[BEEF-vdW] tetragonal CuAg4 (I4/mmm, no. 139): heat of formation = 0.0 eV atom⁻¹